DFT results

When AuIn2Te4 (P3m1) is calculated with r²SCAN+rVV10, the Au 5d projected DOS at the Fermi level (states/eV per Au atom) is 0.34, the In 5s projected DOS at the Fermi level (states/eV per In atom) is 0.016, the In 5p projected DOS at the Fermi level (states/eV per In atom) is 0.026, the Te 5s projected DOS at the Fermi level (states/eV per Te atom) is 0.008 and the Te 5p projected DOS at the Fermi level (states/eV per Te atom) is 0.34.